Calculated properties

## Li2TaVS4 (P-6m2)
r²SCAN results
nearest neighbours (V–S): 2.42 Å
nearest neighbours (Ta–S): 2.49 Å
nearest neighbours (Li–S): 2.54 Å